First-principles data

## orthorhombic HgZn2S3 in Fdd2, (010)-oriented surface, 5.9 Å thick film
HSE06 hybrid DFT results
surface ionization potential (IP): 6.4 eV

## Na3LiCl2I2 in C2
HSE06 hybrid DFT results
calculated energy gap: 4.8 eV

## Fe2HfSnO6 in P1
r²SCAN+U results
B/G ratio: 2.41
longitudinal speed of sound: 6.36 km s⁻¹
shear-wave speed cs: 3.29 km s⁻¹
average elastic wave velocity vm: 3.68 km s⁻¹
Debye temperature (ΘD): 483 K
minimum lattice thermal conductivity κ_min: 1.4 W m-1 K-1

## TiPt5 in Cmmm
MACE-MPA-0 (machine-learned potential) results
isotropic shear modulus μ (Hill approximation): 87.28 GPa
E_VRH: 233.6 GPa
VRH Poisson's ratio: 0.338
vL (polycrystal): 4.411 km s⁻¹
S-wave velocity of the polycrystalline material: 2.181 km s⁻¹
elastic Debye temperature θD: 292.8 K